Computed values

formula  space group  method  unit cell volume (Z = 2) [Å³]
MgCdHgS3  Imm2  DFT (r2SCAN)  295.7